triclinic LiBeBO3 (space group P-1) by r2SCAN → Li RMS displacement per axis at 298 K 0.103 Å, Be RMS displacement per axis at 298 K 0.080 Å, B RMS displacement per axis at 298 K 0.071 Å, O RMS displacement per axis at 298 K 0.082 Å
monoclinic InCoGaF6 (space group C2) by r2SCAN+rVV10 → maximum atom-resolved spin moment 2.690 Bohr magnetons
monoclinic SnGeS4 (space group C2/m) by r2SCAN+rVV10 → E above hull 82 meV per atom, cohesive energy E_c 3.68 eV/atom, calculated density 4.12 g/cm³, SOC-corrected formation energy -0.376 eV/atom
hexagonal La2Co2I (space group P-6m2) by HISS → D(E) averaged from about 0.2 eV below to about 0.2 eV above E_F 0.509 states/eV per atom
InxAl1−xN (x = 0.25)/AlxGa1−xN (x = 0.1875) heterojunction grown on GaN(0001) by HSE06 + spin-orbit coupling → calculated E_g(In0.25Al0.75N) 3.569 eV, calculated E_g(Al0.1875Ga0.8125N) 3.572 eV
SrCaPd2Zn2 (space group P-3m1) by r2SCAN → wavelength of the dip in R(λ) 740 nm, reflectivity at the dip 54 %
amorphous (HfO2)0.444(SiO2)0.254(ZrO2)0.243(Al2O3)0.058 by r2SCAN+rVV10 (remark: a learned potential made the glass; this method failed its lab check; its conductivities tend to be low) → 600 K thermal conductivity by the Allen-Feldman (AF) method 0.913 W/m·K
tetragonal ZrNi2Si2 (space group P4/nmm) by r2SCAN → average net Bader charge per Zr atom 1.71 e, average net Bader charge per Ni atom -1.05 e, average net Bader charge per Si atom 0.20 e